In the lab, HgCl2 (orthorhombic) shows a refractive index of 1.859 (at 589 nm, single value listed). HgCl2 (space group P-3m1) was studied in G0W0+BSE, where its binding energy of the lowest Q = 0 exciton equals 0.624 eV and its index of refraction n at a wavelength of 589 nm accounting for electron-hole attraction equals 2.194.
copper magnesium oxide (Cu17Mg7O24) (space group #25) was studied in r2SCAN+U, where its Cu 3d electron count per atom (filled states) equals 9.2, its copper 3d band centre (filled states only, valence band top at zero) equals -3.79 eV, its O 2p electron count per atom (filled states) equals 5.3 and its oxygen 2p band centre (filled states only, valence band top at zero) equals -3.38 eV.
silicon ditelluride (SiTe2) (space group #122) was studied in r2SCAN and r2SCAN+rVV10 (remark: signs depend on the cell's orientation), where its bare electronic contribution to r41 equals -4.27 pm/V and its bare electronic contribution to r63 equals -4.20 pm/V.
As measured, RbCl (Fm-3m) has a band gap of 8.29 eV. Within r2SCAN meta-GGA, rubidium chloride (RbCl) (space group #160) is found to have a calculated maximum gap around the Fermi energy of 5.397 eV and a calculated HOMO-LUMO gap of 5.397 eV.